Calculated properties

We ran HSE on In4AlGaP2As4 (space group Cm, No. 8) and found that its lowest zone-center optical phonon frequency (negative if imaginary) is 48.37 cm⁻¹. When AgCdGaSe3 (space group Cm, No. 8) (constrained to the AgCdInSe3 lattice) is calculated with PET-OMat-S (machine-learned potential), the lowest zone-center optical phonon frequency (negative if imaginary) is 38.84 cm⁻¹. When La6Al2O (space group Fm-3m) (+1.5% uniaxial strain along [110]) is calculated with GGA-PBEsol, the lowest zone-center optical phonon frequency (negative if imaginary) is 10.05 cm⁻¹. When Sc3AsS2Se4 (space group Cm, No. 8) is calculated with MACE-MPA-0+D3(BJ) (machine-learned potential), the lowest zone-center optical phonon frequency (negative if imaginary) is 68.48 cm⁻¹. When Sc2S3 (space group R-3c) is calculated with r²SCAN, the lowest zone-center optical phonon frequency (negative if imaginary) is 122.0 cm⁻¹, the mean electronic dielectric constant ε∞ is 7.419, the mean long-wavelength refractive index is 2.724 and the Δn (ne − no) is 0.021. When Zr3Se4Te2 (space group P-3m1, No. 164) is calculated with r²SCAN+rVV10, the lowest zone-center optical phonon frequency (negative if imaginary) is 20.38 cm⁻¹. When Ba4Se3Te (space group I4/mmm, No. 139) is calculated with r²SCAN, the lowest zone-center optical phonon frequency (negative if imaginary) is 49.37 cm⁻¹, the mean electronic dielectric constant ε∞ is 4.908, the mean long-wavelength refractive index is 2.215 and the Δn (ne − no) is 0.000. We ran r²SCAN on Ga2AlN3 (space group I-4m2, No. 119) (7.5 GPa) and found that its lowest zone-center optical phonon frequency (negative if imaginary) is 187.4 cm⁻¹, its isotropic average of the lattice thermal conductivity tensor at 300 K is 152.8 W m-1 K-1, its basal-plane (⊥ c) lattice thermal conductivity at T = 300 K is 173.6 W m-1 K-1 and its average κL at 300 K (isotopically pure) is 171.2 W m-1 K-1. We ran PET-OMat-S+D3(BJ) (machine-learned potential) on Sc3InN4 (space group Pmmm) (+2.4% biaxial strain in the (010) plane) and found that its lowest zone-center optical phonon frequency (negative if imaginary) is 113.1 cm⁻¹. When ZrMoS4 (space group Pm, No. 6) (biaxially strained by +3% in the (001) plane, cell otherwise fixed) is calculated with rVV10, the lowest zone-center optical phonon frequency (negative if imaginary) is 96.06 cm⁻¹. We ran PET-OMat-S (machine-learned potential) on Cd3HgZn2Te6 (space group P3m1, No. 156) and found that its lowest zone-center optical phonon frequency (negative if imaginary) is 17.74 cm⁻¹. We ran HSE on Cd6Te5Se (space group Cm) (+0.75% biaxial strain in the (010) plane) and found that its lowest zone-center optical phonon frequency (negative if imaginary) is 28.87 cm⁻¹. We ran MACE-MPA-0 (machine-learned potential) on PdCu6Zn (space group P4/mmm, No. 123) and found that its lowest zone-center optical phonon frequency (negative if imaginary) is 95.35 cm⁻¹. When Fe2Si (space group P-3m1) is calculated with HSE (remark: doubtful: the cells may be in different spin or electronic states, so their differences needn't come from the stated change), the lowest zone-center optical phonon frequency (negative if imaginary) is 102.0 cm⁻¹. We ran SOGGA11 on SrCaO2 (space group I41/amd, No. 141) and found that its lowest zone-center optical phonon frequency (negative if imaginary) is 107.4 cm⁻¹, its mean electronic dielectric constant ε∞ is 4.030, its mean long-wavelength refractive index is 2.007 and its Δn (ne − no) is -0.005. When CaF2 (space group Fm-3m, No. 225) (strained +1.12% in shear between [110] and [001]) is calculated with vdW-DF3-opt1, the lowest zone-center optical phonon frequency (negative if imaginary) is 256.5 cm⁻¹. When CuAgHgSnS4 (space group I-4, No. 82) is calculated with PET-MAD-S 1.6 (machine-learned potential), the lowest zone-center optical phonon frequency (negative if imaginary) is 30.88 cm⁻¹. We ran GGA-PBEsol on CdHgZn2Se4 (space group P-42m) (on the lattice of CdHgZn2S4) and found that its lowest zone-center optical phonon frequency (negative if imaginary) is -29.19 cm⁻¹. When InGaNBi (space group Pm, No. 6) is calculated with PET-OMat-S (machine-learned potential), the lowest zone-center optical phonon frequency (negative if imaginary) is 24.23 cm⁻¹. When InGaAlAs3 (space group Cc, No. 9) is calculated with r²SCAN, the lowest zone-center optical phonon frequency (negative if imaginary) is 55.65 cm⁻¹. When LaNiPdAs2 (space group I-4m2) (+1.5% biaxial strain in the (110) plane, other dimensions held) is calculated with r²SCAN, the lowest zone-center optical phonon frequency (negative if imaginary) is -39.84 cm⁻¹. We ran HSE on Sc3As2S (space group Immm, No. 71) (-3% isotropic strain within the (100) plane) and found that its lowest zone-center optical phonon frequency (negative if imaginary) is 120.7 cm⁻¹. When CaAl2 (space group R-3m, No. 166) is calculated with PET-MAD-S 1.6 (machine-learned potential) (remark: doubtful: it relaxed to a cell whose proportions differ from the given one's by over 8%), the lowest zone-center optical phonon frequency (negative if imaginary) is 145.0 cm⁻¹. When BaMoPO6 (space group P312, No. 149) is calculated with GGA-PBEsol (remark: not the ground state), the lowest zone-center optical phonon frequency (negative if imaginary) is 92.60 cm⁻¹. When SrCO3 (space group R3m, No. 160) (uniaxial strain ∥ [1-100]: +2%, transverse dimensions constant) is calculated with BEEF-vdW, the lowest zone-center optical phonon frequency (negative if imaginary) is 36.04 cm⁻¹. When Cd3HgSTe3 (space group P3m1, No. 156) is calculated with PET-MAD-S 1.6+D3(BJ) (machine-learned potential), the lowest zone-center optical phonon frequency (negative if imaginary) is 17.46 cm⁻¹, the isotropic average of the lattice thermal conductivity tensor at 300 K is 1.327 W m-1 K-1, the basal-plane (⊥ c) lattice thermal conductivity at T = 300 K is 1.421 W m-1 K-1, the c-axis component of the lattice thermal conductivity tensor at 300 K is 1.139 W m-1 K-1 and the average κL at 300 K (isotopically pure) is 1.335 W m-1 K-1. When W4Mo4Cr (space group Fmmm, No. 69) is calculated with GGA-PBEsol, the lowest zone-center optical phonon frequency (negative if imaginary) is 127.1 cm⁻¹. When Ba2Ag8ZnHg (space group P-6m2, No. 187) is calculated with GGA-PBEsol, the lowest zone-center optical phonon frequency (negative if imaginary) is 43.19 cm⁻¹. We ran rVV10 on GeSH2 (space group Cm, No. 8) (remark: doubtful) and found that its lowest zone-center optical phonon frequency (negative if imaginary) is 57.31 cm⁻¹. When Hf3GeO8 (space group Pmmm, No. 47) is calculated with rev-vdW-DF2, the lowest zone-center optical phonon frequency (negative if imaginary) is 56.54 cm⁻¹. We ran r²SCAN on BaPb3O4 (space group I4mm, No. 107) and found that its lowest zone-center optical phonon frequency (negative if imaginary) is 59.60 cm⁻¹, its mean electronic dielectric constant ε∞ is 5.353, its mean long-wavelength refractive index is 2.314 and its Δn (ne − no) is -0.159. We ran PET-OMat-S (machine-learned potential) on La6AsP3Se2 (space group C2, No. 5) (biaxially strained by +2.4% in the (100) plane, cell otherwise fixed) and found that its lowest zone-center optical phonon frequency (negative if imaginary) is 83.29 cm⁻¹.